Computed values

r2SCAN+rVV10 gives CsSr2Sb in Fm-3m a crystallographic density D_x of 4.92 g/cc, a formation energy ΔE_cp relative to the most competing phases of 481 meV atom⁻¹, an atomisation energy per atom of 2.20 eV/atom and a Fermi-level density of states of 0.86 per eV per atom.
GW (G₀W₀@PBE) gives antifluorite Li2S in Fm-3m a theoretical minimum direct energy gap of 6.158 eV.
r2SCAN+rVV10 predicts that Si₄B₂₈O₂₉S₁₄ in P1 has a net magnetic moment μ of 0.00 Bohr magnetons per atom.
HSE06 hybrid DFT predicts that LiCdF3 in Pnma has a theoretical E_g of 5.48 eV.
r2SCAN meta-GGA predicts that Zr₂Ta₃Al in R3̄c has a ΔE_f of -0.10 eV/atom.
r2SCAN meta-GGA gives RbInO₂ in R3̄m a m_e* of 0.31 mₑ.
r2SCAN+U gives CsCr₂F₅ in C2/m a V/N of 17.0 Å3/atom.
PBE+D3(BJ) gives BiYO₂Te in I4mm a total (electronic + ionic) dielectric constant of 47.6.
As measured, CuNi2S4 (Fd-3m) has a density of 4.76 g/cm³ (fletcherite). r2SCAN meta-GGA predicts that CuNi2S4 in Fd-3m has a crystallographic density D_x of 4.72 g/cc, a formation energy ΔE_cp relative to the most competing phases of -12 meV atom⁻¹, an atomisation energy per atom of 4.01 eV/atom and a Fermi-level density of states of 0.41 per eV per atom.
r2SCAN+rVV10 predicts that Cs₂GeI₃Cl in Imm2 has a ΔE_f of -1.33 eV/atom.
revPBE+D3(BJ) predicts that BiSbSeTe₂ in R3m (+1.5% biaxial strain in (0001), no Poisson relaxation) (remark: doubtful: the gap is so narrow that the bands may be crossed or inverted) has a theoretical minimum direct energy gap of 0.117 eV.
r2SCAN (Freysoldt) gives three-coordinate fluorine with a neighboring titanium atom in HfO₂ at a relative chemical potential Δμ(O) of −4.5 eV (remark: Fermi level 2 eV below the conduction edge) a formation energy (E_form) of -1.47 eV.